First-principles data

When a-LaNbTaO<sub>x</sub> (La:Nb:Ta = 50:37:13) is calculated with r2SCAN+rVV10 (remark: a learned potential made the glass), the S<sub>vib</sub>(300 K) is 2.72 k_B per atom and the zero-point vibrational energy (ZPVE) is 62.9 meV atom⁻¹.

We ran r2SCAN+rVV10 on amorphous Y39Hf31Al30 oxide (remark: a learned potential made the glass) and found that its S<sub>vib</sub>(300 K) is 2.27 k_B per atom and its zero-point vibrational energy (ZPVE) is 70.8 meV atom⁻¹.